First-principles data

| crystal | space group | functional | result |
|---|---|---|---|
| tetragonal YWMnSi$_2$ | No. 119 | DFT (r2SCAN) | reflectivity (450 nm) 44 %; reflectivity (550 nm) 49 %; reflectivity (633 nm) 50 %; reflectivity (650 nm) 51 % |
| orthorhombic W$_3$Mo | No. 65 | DFT (r2SCAN) | mean Bader effective charge Q$_B$ of W -0.04 e; mean Bader effective charge Q$_B$ of Mo 0.11 e |
| trigonal Ba$_3$Sn$_8$Bi | No. 156 | DFT (r2SCAN) | interband part of Im ε(ω) at a photon energy of 0.5 eV 101; interband part of Im ε(ω) at a photon energy of 0.75 eV 61; interband part of Im ε(ω) at a photon energy of 1 eV 49; interband part of Im ε(ω) at a photon energy of 1.25 eV 42; interband part of Im ε(ω) at a photon energy of 1.5 eV 34; interband part of Im ε(ω) at a photon energy of 2 eV 26 |
| orthorhombic Y$_2$Fe$_3$Ir$_2$B$_4$ | No. 69 | DFT (r2SCAN) | D(E$_F$) 0.15 per eV per atom |